MACE-MPA-0+D3(BJ) (machine-learned potential) gives ordered Ge₀.₅Si₀.₅O₂ [F4̄3m] a conventional cell volume of 457.5 Å³, a number of atoms in the cell of 24 and a volume per atom of 19.06 Å³. r2SCAN predicts that CaSc₄Ag₅ [P4/mmm] has a conventional cell volume of 208.2 Å³ and a number of atoms in the cell of 10. PET-MAD-S 1.6 (machine-learned potential) gives FrRbK₂OI₂ [I4mm] a conventional cell volume of 567.6 Å³, a number of formula units Z of 2 and a volume per atom of 40.55 Å³. optB88-vdW gives anti-litharge CuI a conventional cell volume of 108.4 Å³ and a number of atoms in the cell of 4. r2SCAN gives La₄Au₅Zn₃ [Pm] a conventional cell volume (12 atoms) of 278.4 Å³. r2SCAN predicts that Zn2Sn2Sb3As [C2] has a conventional cell volume (16 atoms) of 479.0 Å³. r2SCAN gives LaNb2Si2C [P4/mmm] a conventional cell volume (6 atoms) of 106.5 Å³ and a volume per atom of 17.75 Å³. PET-OMat-S (machine-learned potential) predicts that HfVSi₄ [Amm2] has a conventional cell volume (12 atoms) of 177.2 Å³ and a volume per atom of 14.77 Å³.